Simulation summary

Q: What does DFT-r2SCAN give for Sr$_{4}$AgIn (P2$_{1}$/m)?
A: The unit-cell volume is 463.9 Å³ and the number of atoms in the cell is 12.